According to r2SCAN+U+rVV10, Co3TeO8 [C2/c] has a magnetic ordering (Curie) temperature of 25 K, a MFA critical temperature Tc of 77 K, a Weiss constant θ of 77 K and an energy width of the spin-wave spectrum of 77 meV.

At the DFT (r2SCAN) level, V5Mn3 [P4/mmm] shows a magnetic ordering (Curie) temperature of 1410 K, a MFA critical temperature Tc of 2610 K, a Weiss constant θ of -6130 K and an energy width of the spin-wave spectrum of 927 meV.

According to DFT (r2SCAN), V2Co3Rh3 [Pmmm] has a magnetic ordering (Curie) temperature of 928 K, a MFA critical temperature Tc of 1180 K and an energy width of the spin-wave spectrum of 773 meV.

At the DFT (r2SCAN) level, Sc12Co6Sb [Im-3] shows a magnetic ordering (Curie) temperature of 136 K, a MFA critical temperature Tc of 203 K and a Weiss constant θ of 203 K.